Computed values

Sn2CdCaSe4 (space group P2/m, #10), In at the Sn position (InSn), site 1f at 0 0.5 0.5, in the growth that favours it most
functional: r²SCAN+rVV10 with HSE06 band edges
remark: further charges may be stable
defect formation energy E^f for a mid-gap Fermi level: 0.03 eV

Mg2SrS3 (space group P-3m1, #164), Li at the Sr position (LiSr), in the growth that favours it most
functional: r²SCAN with HSE06 band edges
defect formation energy E^f for a mid-gap Fermi level: -0.72 eV

ilmenite-type SnTiO3, Eu at the Sn position (EuSn), in the growth that favours it most
functional: r²SCAN+rVV10 with HSE06 band edges
defect formation energy E^f for a mid-gap Fermi level: 1.20 eV

ScInB2O6 (space group R-3, #148), Sn at the In position (SnIn), in the growth that favours it most
functional: r²SCAN with HSE06 band edges
defect formation energy E^f for a mid-gap Fermi level: -0.19 eV

CdGa4As4S (space group R3m), Li on Cd's site, in the growth that favours it most
functional: r²SCAN with HSE06 band edges
defect formation energy E^f for a mid-gap Fermi level: 0.17 eV

InHg2CuS4 (space group Pmn21, #31), Mg at the In position (MgIn), in the growth that favours it most
functional: r²SCAN with HSE06 band edges
defect formation energy E^f for a mid-gap Fermi level: 0.61 eV

InSiTe3 (space group P-31m, #162), O at the Te position (OTe), in the growth that favours it most
functional: r²SCAN+rVV10 with HSE06 band edges
defect formation energy E^f for a mid-gap Fermi level: 2.36 eV

Mg3BN3 (space group P63/mmc, #194), H in an interstitial position (H_i), in the growth that favours it most
functional: r²SCAN with HSE06 band edges
defect formation energy E^f for a mid-gap Fermi level: 0.38 eV

RbDyS2 (space group R-3m), Fe on Dy's site, in the growth that favours it most
functional: r²SCAN+rVV10 with HSE06 band edges
defect formation energy E^f for a mid-gap Fermi level: 1.61 eV

La2Pd2O5 (space group P42/m), C on O's site, site 8k at 0.2 0.59 0.24, in the growth that favours it most
functional: r²SCAN with HSE06 band edges
defect formation energy E^f for a mid-gap Fermi level: 7.10 eV

Mo3MgS4 (space group P-1, #2), Br at the S position (BrS), site 2i at 0.21 0.67 0.2, in the growth that favours it most
functional: r²SCAN with HSE06 band edges
defect formation energy E^f for a mid-gap Fermi level: 1.51 eV

La2Se3O9 (space group Pnma, #62), Hf at the La position (HfLa), in the growth that favours it most
functional: r²SCAN with HSE06 band edges
defect formation energy E^f for a mid-gap Fermi level: 2.05 eV